DFT results

- Cs2CoF4 in I4/mmm: HSE06 calculated E_gap 5.09 eV
- MgZn5TeSSe4 in Cm: LDA calculated E_gap 0.63 eV